DFT results

formula & space group & theory & result \\
\hline
NdSmO$_3$ & Cm, No. 8 & r2SCAN & theoretical density 7.38 g/cc; decomposition energy (negative if stable) 6 meV atom⁻¹ \\
Rb$_2$H$_2$TeO$_5$ & P$\bar{1}$, No. 2 & r2SCAN & theoretical density 4.12 g/cc; E$_{coh}$ 3.66 eV atom⁻¹ \\
CsCe$_2$N$_3$ & P$\bar{3}$m1, No. 164 & r2SCAN+rVV10 & theoretical density 6.69 g/cc; decomposition energy (negative if stable) 8 meV atom⁻¹; E$_{coh}$ 5.26 eV atom⁻¹ \\
CaCdB2O5 & Pc & r2SCAN & theoretical density 4.07 g/cc; decomposition energy (negative if stable) 7 meV atom⁻¹; E$_{coh}$ 5.86 eV atom⁻¹ \\
Ti$_2$Ni & Cmmm, No. 65 & r2SCAN & theoretical density 5.99 g/cc; decomposition energy (negative if stable) 39 meV atom⁻¹; E$_{coh}$ 4.92 eV atom⁻¹; density of states at the Fermi energy 0.93 per eV per atom \\
SrSO$_4$·H$_2$O & C2/c, No. 15 & r2SCAN+rVV10 & theoretical density 2.70 g/cc; decomposition energy (negative if stable) 85 meV atom⁻¹; E$_{coh}$ 4.59 eV atom⁻¹ \\
YRhPdP$_2$ & I$\bar{4}$m2, No. 119 & r2SCAN & theoretical density 7.49 g/cc; E$_{coh}$ 5.15 eV atom⁻¹; density of states at the Fermi energy 0.65 per eV per atom \\
Zr$_7$Sn & I4/mmm, No. 139 & LDA & theoretical density 7.35 g/cc; density of states at the Fermi energy 1.43 per eV per atom \\
NaCaPtAl & R3m, No. 160 & r2SCAN & theoretical density 4.25 g/cc; E$_{coh}$ 3.67 eV atom⁻¹; density of states at the Fermi energy 0.522 per eV per atom \\
LuBe$_2$Si$_2$ & I4/mmm, No. 139 & r2SCAN & theoretical density 5.84 g/cc; decomposition energy (negative if stable) 148 meV atom⁻¹; E$_{coh}$ 4.52 eV atom⁻¹; density of states at the Fermi energy 0.31 per eV per atom \\
LaIr$_5$B$_4$ & P2/m, No. 10 & PBE & theoretical density 14.71 g/cc; decomposition energy (negative if stable) 165 meV atom⁻¹; E$_{coh}$ 6.94 eV atom⁻¹; density of states at the Fermi energy 0.42 per eV per atom \\
CaBe3O4 & Ama2 & r2SCAN & theoretical density 2.83 g/cc; decomposition energy (negative if stable) 65 meV atom⁻¹; E$_{coh}$ 6.08 eV atom⁻¹ \\